First-principles data

* CuSn$_3$As$_4$ (Pmn2$_1$, orthorhombic): r2SCAN+rVV10 shortest Cu–As bond length 2.36 Å, shortest Sn–As bond length 2.64 Å
* Ba$_2$MgZrS$_5$ (Cmc2$_1$, orthorhombic): r2SCAN+rVV10 RMS atomic displacement (Ba, a axis, 298 K) 0.090 Å, √⟨u_b²⟩ of Ba at 298 K 0.106 Å, rms thermal displacement of Ba atoms parallel to c at 298 K 0.116 Å, RMS atomic displacement (Mg, a axis, 298 K) 0.099 Å, √⟨u_b²⟩ of Mg at 298 K 0.130 Å, rms thermal displacement of Mg atoms parallel to c at 298 K 0.114 Å